With r2SCAN+rVV10, we obtain for Bi2Cs2Pd [Cmcm] a unit-cell volume of 797.2 Å³ and a number of formula units Z of 4.
Calculations on FePo6Sc5 [P-31m] with r²SCAN (remark: not the ground state) yield a volume of the unit cell (12 atoms) of 332.8 Å³ and a volume per atom of 27.73 Å³.
Calculations on S6SeTeZn8 [Cm] with SCAN yield a cell volume V of 663.3 Å³, a number of atoms in the cell of 32 and a volume per atom of 20.73 Å³.
With PET-OMat-S (machine-learned potential), we obtain for FeNb2V3 [P6_3/mmc] a cell volume V of 176.8 Å³ and a number of formula units Z of 2.
With PBEsol, we obtain for Mn2PbSn3 [Fmm2] a unit cell volume (Z = 4) of 468.4 Å³.
Calculations on rock-salt NbC [Fm-3m] with PET-OMat-S (machine-learned potential) yield a cell volume V of 91.40 Å³ and a number of formula units Z of 4.
With r²SCAN, we obtain for CdCo4Ge4In [C2/m] a cell volume V (Z = 2) of 299.3 Å³ and a volume per atom of 14.96 Å³.
Calculations on OSc6Zr2 [C2/m] with r²SCAN yield a conventional cell volume (18 atoms) of 383.9 Å³ and a volume per atom of 21.33 Å³.
With PBE, we obtain for Er3FeGe3 [Cmcm] a conventional cell volume of 570.1 Å³ and a number of atoms in the cell of 28.
Calculations on F3InV [Pm-3m] with WC yield a unit-cell volume of 70.80 Å³ and a number of atoms in the cell of 5.
Calculations on Au2Ga [P6_3/mmc] with HSE06 yield a conventional cell volume (6 atoms) of 114.7 Å³.
Calculations on FFe2N [R-3m] with PBEsol yield a unit-cell volume (hexagonal axes, Z = 3) of 123.3 Å³.
Calculations on SrAu2Zn2 [I4/mmm] with r²SCAN yield a unit cell volume (10 atoms) of 213.0 Å³.
With r2SCAN+rVV10, we obtain for BeCd2S2Te [I-4m2] a unit cell volume of 284.6 Å³ and a number of formula units Z of 2.
Calculations on Ba2GeI6 [P-3] with r2SCAN+rVV10 yield a unit cell volume (Z = 1) of 350.3 Å³.
With r²SCAN, we obtain for AgPtZr [I4mm] a cell volume V (6 atoms) of 108.5 Å³.